InCdTiCl6 (P312), V(Cl)^0 center, 27-atom cell | DFT-r2SCAN | calculated widest gap in the density of states around E_F: 1.280 eV | calculated occupied-unoccupied gap: 0.090 eV
Sc5Mg2 (I4/mmm) | DFT-r2SCAN | electronic density of states at the Fermi level N(E_F): 0.45 per eV per atom
CsMnF6 (R-3m) | DFT-r2SCAN | magnetic moment per atom: 0.25 μB/atom
C32H32N2O2 (P-1) | r²SCAN+rVV10 shifted to the HSE06 gap | n (λ = 589 nm, E at 27° to a): 1.61 | refractive index n for 589 nm light polarised almost normal to the a–b plane: 1.94 | 589 nm refractive index along an indicatrix axis inclined at 19° to b: 4.47
SeF4 (P212121) | r²SCAN+rVV10 | EFG tensor eigenvalue V_zz for Se: -29.5 ×10²¹ V/m² | EFG asymmetry parameter η at the Se site: 0.30
Fm-3m MgS(100) on F-43m ZnSe(110), fit 2 | r²SCAN+rVV10 with HSE06 band edges | VBO (MgS relative to ZnSe): -0.410 eV | CBO (MgS relative to ZnSe): 1.08 eV
Bi5S7 (C2/m) | r²SCAN+rVV10 | interband part of Im ε(ω) at a photon energy of 3 eV: 23 | interband part of Im ε(ω) at a photon energy of 5 eV: 8.0
VPd6Al (P4/mmm) | DFT-r2SCAN (remark: metallic, and in good metals electrons carry most of the heat) | K/μ: 2.67 | v_l: 5.20 km s⁻¹ | transverse speed of sound: 2.60 km s⁻¹ | Debye sound velocity v_D: 2.92 km s⁻¹ | Debye temp.: 356 K | κ_ph,min: 0.97 W/(m K)
ScMnSi (Pnma) | DFT-r2SCAN | bulk modulus B: 91 GPa
Ca2ZnPN (P21/m) | HSE06 with spin–orbit coupling | thermopower S (undoped, best-conducting direction, 900 K): 732 μV/K | thermoelectric power of the undoped crystal along its second-best conducting axis at 900 K: -71 μV/K | S (undoped, third-best conducting axis, 900 K): -351 μV/K
Sr5N3 (C2/m) | r²SCAN+rVV10 | decomposition energy ΔE_d (compound minus competing phases): 51 meV per atom | electronic DOS g(E_F): 0.24 per eV per atom
FeAs2O4 (P42/mbc) | r²SCAN+U | shortest As–O bond length: 1.74 Å | shortest Fe–O bond length: 2.07 Å
Hf2RuIr (P4/mmm) | DFT-r2SCAN | Hf 5d partial density of states at the Fermi level per eV per Hf atom: 0.40 | Ru 4d partial density of states at the Fermi level per eV per Ru atom: 0.60 | Ir 5d partial density of states at the Fermi level per eV per Ir atom: 0.47
ScWF6 (R-3) | r²SCAN+U | frequency of the highest phonon mode: 654 1/cm | highest zone-center longitudinal optical phonon frequency: 654 1/cm | ⟨ω_ph⟩: 275 1/cm | Debye temperature from the mean lattice vibrational frequency: 528 K | largest phonon band gap: 73 1/cm | zero-point energy correction: 51.2 meV per atom
trigonal CaMg2As2 (0001) on trigonal TiS2 (0001) | r²SCAN+rVV10 with HSE06 band edges | VBO (CaMg2As2 relative to TiS2): -0.03 eV | CBO (CaMg2As2 relative to TiS2): 1.19 eV
Ba2In2Bi2As (C2/m) | r²SCAN+rVV10 | size of the In NMR quadrupolar coupling C_Q: 59.7 MHz | In NQR frequency ν_NQR (highest line): 9.88 MHz | EFG tensor eigenvalue V_zz for Bi: -83.5 ×10²¹ V/m² | EFG asymmetry parameter η at the Bi site: 0.17 | size of the Bi NMR quadrupolar coupling C_Q: 852 MHz | Bi NQR frequency ν_NQR (highest line): 142 MHz
HgIn2Te2 (P-3m1) | r²SCAN+rVV10 | calculated density: 6.19 g/cm³ | decomposition energy ΔE_d (compound minus competing phases): 103 meV per atom | E_coh: 2.46 eV per atom
monoclinic XeF4 (10-2) on tetragonal CuGaS2 (101) | r²SCAN+rVV10 with HSE06 band edges | VBO (XeF4 relative to CuGaS2): -0.864 eV | CBO (XeF4 relative to CuGaS2): 1.60 eV
YRu3B2 (P6/mmm), (0001) slab, terminated by half a plane of YB2, with 3 Ru beneath | DFT-r2SCAN | outward relaxation of surface Y atoms relative to the slab center: 0.01 Å | outward relaxation of surface B atoms relative to the slab center: -0.28 Å
ScTiCoIn (P4mm) | DFT-PBEsol | mean density of states in a window of roughly ±0.2 eV centred on E_F: 1.084 states/eV per atom | Fermi-surface average of v_F: 2.211 10⁵ m/s
Na2ReCl6 (R-3) | r²SCAN+rVV10 | electron mass m* in the basal (ab) plane: 6.5 m_0 | electron effective mass along the c axis: 5.7 m_0
La2Pd2Ge (Immm) | DFT-r2SCAN | occupation n_5d per La atom: 2.1 | E_F-referenced center of mass of the occupied La 5d partial DOS: -2.47 eV | occupation n_4f per La atom: 0.2 | E_F-referenced center of mass of the occupied La 4f partial DOS: -2.03 eV | occupation n_4d per Pd atom: 9.2 | E_F-referenced center of mass of the occupied Pd 4d partial DOS: -3.49 eV
RhPd3Pt4 (I4/mmm) | DFT-r2SCAN | Bader partial charge averaged over Rh sites: 0.26 e | Bader partial charge averaged over Pd sites: 0.12 e | Bader partial charge averaged over Pt sites: -0.16 e
ordered Hf1.5Zr0.5Pd (P4mm) | DFT-r2SCAN | shear modulus μ: 56.2 GPa | Young's modulus E: 149 GPa | Poisson ratio (ν): 0.32 | calculated density: 11.9 g/cm³ | modulus of hydrostatic compression: 139 GPa | universal anisotropy: 0.73